DFT-r2SCAN gives monoclinic copper indium sulfide (CuIn₅S₈) in C2 (300 K) a cubic forces at classical thermal displacements percent of harmonic of 20, a four phonon percent of heat carrying phonons scattering of 14 and a tunnelling percent of conductivity of 2.